DFT results

[HSE06] Hg3STeSe (Cc): conventional cell volume (Z = 4) = 721.7 Å³
[optB86b-vdW] PdNiB2 (Pmn21): volume of the unit cell (Z = 2) = 74.09 Å³, volume per atom = 9.262 Å³